DFT results

r2SCAN run on hexagonal Zr5AuSb3 [P6_3/mcm, no. 193] finished: ωp = 2.76 eV, root-mean-square Fermi velocity = 4.05 ×10⁵ m/s, ρ·λ = 27.8 ×10⁻¹⁶ Ω m², smallest principal plasma frequency = 2.18 eV, ωp,max = 3.66 eV, ρ0λ along the best axis = 17.0 ×10⁻¹⁶ Ω m²